{"compound": "ordered Ba0.5Sr0.5O", "space_group": "#123", "method": "PET-OMAD-S (machine-learned potential)", "remark": "doubtful: the cell and its end members may not have kept one structure", "ΔE_mix vs. Fm-3m SrO and Fm-3m BaO [meV/atom]": 53.00}